First-principles data

Crystal; Symmetry; Functional; Remark; Result
Rb3LaSb2O6; P-3m1; r²SCAN; -; magnetic moment 0.00 μB per formula unit
hexagonal MgNi3O7; P63; r²SCAN; -; total magnetization 0.00 μB per formula unit
tetragonal Na4LiTe3; I4/mcm; r2SCAN+rVV10; -; net magnetic moment 0.00 μB per formula unit
cubic EuS; Fm-3m; r²SCAN; -; total magnetic moment per formula unit 6.97 μB
tetragonal Sr2ZnIrO6; I4/m; r²SCAN; -; magnetic moment per formula unit 0.00 μB
orthorhombic PtPdNi2; Cmmm; LDA (VWN); -; total magnetic moment 2.09 μB/formula unit
HfCr2B2; I4/mmm; r²SCAN; -; magnetic moment 0.00 μB/formula unit
rhombohedral K2MoBr6; R-3; GGA-PBEsol; another spin order may be lower; magnetic moment per formula unit 2.00 μB
L12 MnPt3; Pm-3m; SCAN+rVV10; -; magnetic moment per formula unit 4.53 μB
AgMnF5; Immm; r²SCAN; another spin order may be lower; net magnetic moment 3.00 μB/formula unit
orthorhombic RbCu2Si; Cmmm; r2SCAN+rVV10; -; total magnetic moment per formula unit 0.00 μB
rhombohedral Co4Ga3Ge; R3; r²SCAN; -; total spin moment 3.18 μB per formula unit